{"compound": "trigonal cadmium manganese telluride Cd₂MnTe₃", "space_group": "P3m1, trigonal", "method": "r²SCAN", "cell volume V (Z = 1) [Å³]": 203.9, "volume per atom [Å³]": 33.99}
{"compound": "PbF4", "space_group": "I41/amd", "method": "r²SCAN", "volume of the unit cell (Z = 4) [Å³]": 264.4, "volume per atom [Å³]": 13.22}
{"compound": "monoclinic Mo₄S₅Se₃", "space_group": "Pm, monoclinic", "method": "PET-OMAD-S+D3(BJ) (machine-learned potential)", "cell volume [Å³]": 207.0, "number of formula units Z": 1, "volume per atom [Å³]": 17.25}
{"compound": "rhombohedral Ga₅PAs₄", "space_group": "R3m, rhombohedral", "method": "PET-OMat-S (machine-learned potential)", "unit cell volume (hexagonal axes) [Å³]": 696.3, "number of formula units Z": 3, "volume per atom [Å³]": 23.21}
{"compound": "tetragonal ordered In₀.₅Ga₀.₂₅Al₀.₂₅P", "space_group": "P4̄m2, tetragonal", "method": "SevenNet-l3i5 (machine-learned potential)", "cell volume V (8 atoms) [Å³]": 188.3}
{"compound": "Li2CdZnP2", "space_group": "R3m", "method": "r²SCAN", "volume of the unit cell (hexagonal axes, 18 atoms) [Å³]": 309.1}
{"compound": "triclinic scandium tin selenide Sc₂SnSe₅", "space_group": "P1̄, triclinic", "method": "r2SCAN+D3(BJ)", "unit cell volume [Å³]": 204.5, "number of atoms in the cell": 8, "volume per atom [Å³]": 25.56}
{"compound": "monoclinic Ru-Rh compound Ru₃Rh₇", "space_group": "C2/m, monoclinic", "method": "r²SCAN", "volume of the conventional unit cell [Å³]": 273.0, "number of formula units Z": 2}